Computed values

When Sr3Pd4Si2 (C2/m) is calculated with r2SCAN, the energy above hull is 47 meV/atom, the cohesive energy is 4.18 eV/atom, the states at Fermi level is 0.48 per eV per atom, the unenhanced Sommerfeld coefficient is 10.17 mJ/(mol K²) and the density is 6.13 g/cm³.
We ran r2SCAN on tetragonal IrZr$_{2}$Si$_{2}$ (P4/mbm) and found that its energy above hull is 13 meV/atom, its cohesive energy is 6.67 eV/atom, its states at Fermi level is 0.45 per eV per atom, its unenhanced Sommerfeld coefficient is 5.30 mJ/(mol K²), its density is 8.61 g/cm³ and its formation energy with spin-orbit coupling is -1.094 eV/atom.
When monoclinic Ga$_{3}$NiCa$_{2}$ (Cm) is calculated with r2SCAN, the energy above hull is 41 meV/atom, the cohesive energy is 3.40 eV/atom, the states at Fermi level is 0.37 per eV per atom, the unenhanced Sommerfeld coefficient is 5.28 mJ/(mol K²) and the density is 4.86 g/cm³.
We ran r2SCAN on Y2Ir2Ag (Immm) and found that its energy above hull is 26 meV/atom, its cohesive energy is 5.75 eV/atom, its states at Fermi level is 0.49 per eV per atom, its unenhanced Sommerfeld coefficient is 5.75 mJ/(mol K²), its density is 10.73 g/cm³ and its formation energy with spin-orbit coupling is -0.672 eV/atom.
When orthorhombic AgY$_{2}$ (Cmcm) is calculated with r2SCAN, the energy above hull is 38 meV/atom, the cohesive energy is 3.89 eV/atom, the states at Fermi level is 0.90 per eV per atom, the unenhanced Sommerfeld coefficient is 6.39 mJ/(mol K²) and the density is 5.90 g/cm³.
When tetragonal PtRhCaSi$_{2}$ (I$\bar{4}$m2) is calculated with r2SCAN, the energy above hull is 28 meV/atom, the cohesive energy is 5.52 eV/atom, the states at Fermi level is 0.47 per eV per atom, the unenhanced Sommerfeld coefficient is 5.50 mJ/(mol K²), the density is 7.79 g/cm³ and the formation energy with spin-orbit coupling is -1.005 eV/atom.
We ran r2SCAN on cubic Ru$_{7}$Np$_{4}$Ge$_{6}$ (Im$\bar{3}$m) and found that its energy above hull is 0.0 meV/atom, its cohesive energy is 5.58 eV/atom, its states at Fermi level is 0.50 per eV per atom, its unenhanced Sommerfeld coefficient is 20.2 mJ/(mol K²), its density is 12.06 g/cm³ and its formation energy with spin-orbit coupling is -0.605 eV/atom.
We ran r2SCAN on monoclinic AgMg$_{3}$Y (P2$_{1}$/m) and found that its energy above hull is 42 meV/atom, its cohesive energy is 2.57 eV/atom, its states at Fermi level is 0.51 per eV per atom, its unenhanced Sommerfeld coefficient is 6.05 mJ/(mol K²) and its density is 3.83 g/cm³.
We ran r2SCAN on Sc13Hf2 (P-1) and found that its energy above hull is 87 meV/atom, its cohesive energy is 4.25 eV/atom, its states at Fermi level is 1.15 per eV per atom, its unenhanced Sommerfeld coefficient is 40.6 mJ/(mol K²), its density is 4.33 g/cm³ and its formation energy with spin-orbit coupling is 0.084 eV/atom.
When hexagonal IrZr$_{6}$Ge$_{2}$ (P$\bar{6}$2m) is calculated with r2SCAN, the energy above hull is 63 meV/atom, the cohesive energy is 6.18 eV/atom, the states at Fermi level is 1.11 per eV per atom, the unenhanced Sommerfeld coefficient is 23.40 mJ/(mol K²), the density is 8.06 g/cm³ and the formation energy with spin-orbit coupling is -0.732 eV/atom.
We ran r²SCAN+rVV10 on Ag2CuSnSe3S (Cm) and found that its energy above hull is 48 meV/atom, its cohesive energy is 3.39 eV/atom, its states at Fermi level is 0.57 per eV per atom, its unenhanced Sommerfeld coefficient is 10.64 mJ/(mol K²), its density is 5.75 g/cm³ and its formation energy with spin-orbit coupling is -0.248 eV/atom.
When cubic ZnAuPtTi (F$\bar{4}$3m) is calculated with r2SCAN, the energy above hull is 78 meV/atom, the cohesive energy is 4.40 eV/atom, the states at Fermi level is 0.66 per eV per atom, the unenhanced Sommerfeld coefficient is 6.20 mJ/(mol K²), the density is 13.47 g/cm³ and the formation energy with spin-orbit coupling is -0.584 eV/atom.
We ran r2SCAN on Nb2Ni2Ir (P4/mbm) and found that its energy above hull is 32 meV/atom, its cohesive energy is 6.25 eV/atom, its states at Fermi level is 0.38 per eV per atom, its unenhanced Sommerfeld coefficient is 4.45 mJ/(mol K²), its density is 11.7 g/cm³ and its formation energy with spin-orbit coupling is -0.391 eV/atom.
When hexagonal Ru$_{3}$PrB$_{2}$ (P6/mmm) is calculated with r2SCAN, the energy above hull is 52 meV/atom, the states at Fermi level is 0.61 per eV per atom, the unenhanced Sommerfeld coefficient is 8.58 mJ/(mol K²) and the density is 9.54 g/cm³.
When hexagonal SnIrMg$_{2}$ (P6$_{3}$/mmc) is calculated with r2SCAN, the energy above hull is 0.0 meV/atom, the cohesive energy is 3.90 eV/atom, the states at Fermi level is 0.37 per eV per atom, the unenhanced Sommerfeld coefficient is 3.52 mJ/(mol K²), the density is 7.79 g/cm³ and the formation energy with spin-orbit coupling is -0.441 eV/atom.
When Sc4NiRu3 (P4/mmm) is calculated with r2SCAN, the energy above hull is 0.0 meV/atom, the cohesive energy is 5.54 eV/atom, the states at Fermi level is 0.43 per eV per atom, the unenhanced Sommerfeld coefficient is 8.08 mJ/(mol K²) and the density is 6.98 g/cm³.
We ran r2SCAN on tetragonal ZnW$_{4}$Ta$_{5}$ (P4/mmm) and found that its energy above hull is 39 meV/atom, its cohesive energy is 7.39 eV/atom, its states at Fermi level is 0.65 per eV per atom, its unenhanced Sommerfeld coefficient is 15.3 mJ/(mol K²), its density is 17.03 g/cm³ and its formation energy with spin-orbit coupling is -0.074 eV/atom.
We ran r2SCAN on orthorhombic SnAu$_{14}$Mg (Amm2) and found that its energy above hull is 50 meV/atom, its cohesive energy is 3.38 eV/atom, its states at Fermi level is 0.30 per eV per atom, its unenhanced Sommerfeld coefficient is 11.4 mJ/(mol K²), its density is 16.88 g/cm³ and its formation energy with spin-orbit coupling is -0.072 eV/atom.
When monoclinic In$_{2}$Au$_{6}$Ca (C2/m) is calculated with r2SCAN, the energy above hull is 74 meV/atom, the cohesive energy is 3.40 eV/atom, the states at Fermi level is 0.24 per eV per atom, the unenhanced Sommerfeld coefficient is 5.04 mJ/(mol K²), the density is 13.67 g/cm³ and the formation energy with spin-orbit coupling is -0.347 eV/atom.
We ran r2SCAN on orthorhombic PaInCoS$_{3}$ (Cmcm) and found that its energy above hull is 77 meV/atom, its cohesive energy is 4.85 eV/atom, its states at Fermi level is 0.22 per eV per atom, its unenhanced Sommerfeld coefficient is 3.06 mJ/(mol K²), its density is 6.03 g/cm³ and its formation energy with spin-orbit coupling is -1.121 eV/atom.
We ran r2SCAN on La3PdIn5 (P-62m) and found that its energy above hull is 0.0 meV/atom, its cohesive energy is 3.85 eV/atom, its states at Fermi level is 0.40 per eV per atom, its unenhanced Sommerfeld coefficient is 8.46 mJ/(mol K²) and its density is 7.50 g/cm³.
When Zr2Mo4Zn3C3 (C2/c) is calculated with r2SCAN, the energy above hull is 24 meV/atom, the cohesive energy is 5.47 eV/atom, the states at Fermi level is 0.47 per eV per atom, the unenhanced Sommerfeld coefficient is 13.3 mJ/(mol K²) and the density is 7.92 g/cm³.
When Mg4In4Sn (I4/mmm) is calculated with r2SCAN, the energy above hull is 78 meV/atom, the cohesive energy is 2.27 eV/atom, the states at Fermi level is 0.36 per eV per atom, the unenhanced Sommerfeld coefficient is 7.74 mJ/(mol K²), the density is 5.29 g/cm³ and the formation energy with spin-orbit coupling is -0.080 eV/atom.
We ran r2SCAN on SrPd4Pt2 (I4/mmm) and found that its energy above hull is 71 meV/atom, its cohesive energy is 4.58 eV/atom, its states at Fermi level is 1.04 per eV per atom, its unenhanced Sommerfeld coefficient is 17.15 mJ/(mol K²), its density is 12.29 g/cm³ and its formation energy with spin-orbit coupling is -0.361 eV/atom.
When tetragonal AlZn$_{4}$Zr$_{5}$ (P4/mmm) is calculated with r2SCAN, the energy above hull is 39 meV/atom, the cohesive energy is 4.13 eV/atom, the states at Fermi level is 0.44 per eV per atom, the unenhanced Sommerfeld coefficient is 10.3 mJ/(mol K²) and the density is 6.67 g/cm³.
When UAs (Pm-3m) is calculated with r2SCAN, the energy above hull is 259 meV/atom, the cohesive energy is 5.11 eV/atom, the states at Fermi level is 0.22 per eV per atom, the unenhanced Sommerfeld coefficient is 1.02 mJ/(mol K²), the density is 11.71 g/cm³ and the formation energy with spin-orbit coupling is -0.940 eV/atom. Experiment gives UAs (Fm-3m) a cohesive energy of 1046 kJ/mol (heats of formation), a Sommerfeld coefficient of 53.2 mJ/(mol K²) and a formation enthalpy of -234.3 kJ/mol (298 K). Experiment gives UAs (face-centred cubic, Fm-3m) a density of 10.77 g/cm³.
We ran r2SCAN on tetragonal K$_{2}$CuF$_{4}$ (potassium tetrafluorocuprate(II)) (I4/mmm) and found that its energy above hull is 16 meV/atom, its cohesive energy is 3.85 eV/atom, its states at Fermi level is 0.12 per eV per atom, its unenhanced Sommerfeld coefficient is 2.03 mJ/(mol K²) and its density is 3.39 g/cm³. Experiment gives it a density of 3.29 g/cm³.
When rhombohedral ReAgBr$_{6}$ (R$\bar{3}$) is calculated with r²SCAN+rVV10, the energy above hull is 8 meV/atom, the cohesive energy is 2.88 eV/atom, the states at Fermi level is 0.43 per eV per atom, the unenhanced Sommerfeld coefficient is 8.08 mJ/(mol K²), the density is 6.01 g/cm³ and the formation energy with spin-orbit coupling is -0.367 eV/atom.
When tetragonal Mn$_{2}$NbZr (P4/mmm) is calculated with r2SCAN, the energy above hull is 131 meV/atom, the cohesive energy is 4.64 eV/atom, the states at Fermi level is 0.49 per eV per atom, the unenhanced Sommerfeld coefficient is 4.64 mJ/(mol K²) and the density is 7.03 g/cm³.
We ran r2SCAN on trigonal Sr$_{2}$Ba$_{7}$ (P$\bar{3}$1m) and found that its energy above hull is 13 meV/atom, its cohesive energy is 1.99 eV/atom, its states at Fermi level is 1.68 per eV per atom, its unenhanced Sommerfeld coefficient is 35.64 mJ/(mol K²) and its density is 3.17 g/cm³.
When hexagonal ordered YSb$_{0.5}$As$_{0.5}$ (P6$_{3}$/mmc) is calculated with r²SCAN+rVV10, the energy above hull is 48 meV/atom, the cohesive energy is 5.21 eV/atom, the states at Fermi level is 0.14 per eV per atom, the unenhanced Sommerfeld coefficient is 0.64 mJ/(mol K²), the density is 5.71 g/cm³ and the formation energy with spin-orbit coupling is -1.572 eV/atom.
When Ca3Pd3Ag (Cmcm) is calculated with r2SCAN, the energy above hull is 17 meV/atom, the cohesive energy is 3.67 eV/atom, the states at Fermi level is 0.37 per eV per atom, the unenhanced Sommerfeld coefficient is 6.09 mJ/(mol K²) and the density is 5.79 g/cm³.